With r²SCAN, we obtain for Na2Ca3Si6O16 in P-1 an electron effective mass of 0.54 m₀.
With r²SCAN, we obtain for CuMo3O10·H2O in Pnma an electron effective mass of 6.30 m₀.
With GGA-PBEsol, we obtain for Mg₂Si₂P₃As in C2 an electron effective mass of 0.34 m₀.
Calculations on SrY2Te4 in P2/m with HSE yield an electron effective mass of 0.37 m₀.
With r²SCAN, we obtain for CsCu₃Sc₂S₅ in Cmcm an electron effective mass of 1.50 m₀.
With r²SCAN, we obtain for LiSr₂Co₂N₃ in C2/c an electron effective mass of 3.30 m₀.
Calculations on Ag₄Cl₃F in Pmmn with r²SCAN yield an electron effective mass of 0.39 m₀.
With r2SCAN+D4, we obtain for InSH in Pm (-1% [001] uniaxial strain) an electron effective mass of 0.33 m₀.